DFT results

| Compound | Symmetry | Functional | Logarithmic volume derivative of the magnetic moment | Bulk modulus −V(∂P/∂V) [GPa] |
|---|---|---|---|---|
| Ba2FeRhO6 | Fm-3m | r2SCAN+U | 0.03 | 162 |
| Ti9InAl2 | P4/mmm | r2SCAN meta-GGA | 7.23 | 101 |
| Y5Ni2Ga | I4/mcm | r2SCAN meta-GGA | 2.05 | 61.8 |
| PaOICl | R3m | r2SCAN+rVV10 | 0.06 | 30.9 |
| LaCoP | P63/mmc | r2SCAN meta-GGA | 2.81 | 106 |
| Mn6AlGe | P4/mmm | r2SCAN meta-GGA | 0.97 | 95.7 |
| Hf4Cr4Si7 | I4/mmm | r2SCAN meta-GGA | 3.42 | 144 |
| V3MnFe2 | P4/mmm | r2SCAN meta-GGA | 1.57 | 114 |
| Sr5Mg2Zn | Pbam | r2SCAN meta-GGA | 1.28 | 17.4 |
| HfFe6Ga6 | Immm | r2SCAN meta-GGA | 0.95 | 135 |
| La3InGe | Fmmm | r2SCAN meta-GGA | 5.10 | 46.7 |
| Y2CrZnC | P4/mmm | r2SCAN meta-GGA | 0.80 | 91.0 |